DFT results

r2SCAN run on MnSn2 (I4/mcm) finished: elastic tensor component C11 = 113 GPa, elastic tensor component C12 = 29.8 GPa, elastic tensor component C13 = 26.0 GPa, elastic tensor component C33 = 113 GPa, elastic tensor component C44 = 25.7 GPa, elastic tensor component C66 = 37.3 GPa
r2SCAN+rVV10 and r2SCAN run on HoSe2Tl (R-3m) finished: mean longitudinal optical phonon energy = 20 meV
r2SCAN run on Al4As6BIn (Cm) finished: cell volume per atom = 22.2 Å3/atom
PBEsol run on Co4Mn3Si (I4/mmm), Ti atom occupying a Mn lattice site (site 1 of 2), sublattice concentration 1/12 finished: a-axis length = 3.969 Å, unit-cell edge length c = 11.21 Å, avg. dopant–NN distance (8 neighbors) = 2.435 Å, lattice volume change on a per-atom basis = 0.965 %
r2SCAN run on MnRh2Zr3 (Cmmm) finished: Mn local moment = 3.30 μB
r2SCAN+rVV10 run on AuI3K4 (Cmmm) finished: nearest-neighbour K–Au distance = 3.39 Å, nearest-neighbour K–I distance = 3.46 Å
r2SCAN run on Ba2GaPd6Sb (R-3m) finished: real part ε_1 of the complex permittivity for 633 nm light = 3.4, optical dielectric constant (imaginary part, 633 nm) = 16
r2SCAN run on CNbSnZr (P-3m1) finished: ρλ along the worst axis = 46.8 ×10⁻¹⁶ Ω m²
r2SCAN+rVV10 run on BaMg2Bi2(0001) [P-3m1] covered by PdCoO2(0001) [R-3m] finished: shortest interatomic distance across the interface = 2.54 Å, interface dipole Δ = 1.27 eV
r2SCAN run on Ag3AlBa2Sn4 (P-4m2) finished: interband imaginary permittivity ε″ at 3 eV = 14, interband imaginary permittivity ε″ at 5 eV = 5.6
r2SCAN+SOC run on O3-NaO2Rh (R-3m), positive charge carriers (holes) (remark: The undoped crystal's own electrons and holes change the coefficient by 10 μV/K or more up to 10¹⁸ per cm³ at 900 K, and the second set's often at heavier doping and lower temperature too. Those values hang on the gap, and on giving electrons and holes the same relaxation time. r2SCAN usually makes a gap too narrow. HSE06 gives these bands a gap of 3.22 eV; The holes are so heavy that they may hop rather than move in bands, which the calculation assumes) finished: Seebeck coefficient at 600 K and a carrier concentration of 1e+18 cm⁻³ = 878 μV K⁻¹, Seebeck coefficient at 600 K and a carrier concentration of 1e+19 cm⁻³ = 680 μV K⁻¹, Seebeck coefficient at 600 K and a carrier concentration of 1e+20 cm⁻³ = 481 μV K⁻¹, Seebeck coefficient at 600 K and a carrier concentration of 1e+21 cm⁻³ = 282 μV K⁻¹
HSE06 run on S8V5 (C2/m) finished: calculated minimum direct band gap = 1.10 eV
HSE06 run on Al2CaO6Si (P1) finished: calculated minimum direct band gap = 6.62 eV, calculated band gap including spin-orbit coupling = 6.62 eV
r2SCAN run on AuCo2Ti2 (P4/mbm) finished: average interband ε₂ between 800 and 2500 nm = 43
r2SCAN run on Cu4RbS3 (P4/mmm) finished: formation enthalpy = -0.52 eV/atom
r2SCAN run on B2In2Rh6Sn3 (P-62m) finished: interband imaginary permittivity ε″ at 0.5 eV = 37, interband imaginary permittivity ε″ at 0.75 eV = 33, interband imaginary permittivity ε″ at 1 eV = 44, interband imaginary permittivity ε″ at 1.25 eV = 30, interband imaginary permittivity ε″ at 1.5 eV = 23, interband imaginary permittivity ε″ at 2 eV = 17